Calculated properties

r2SCAN meta-GGA run on Ta₂Ti₂CN₃ (#6) finished: mean distance from the Ti site to its 6 nearest neighbours = 2.204 Å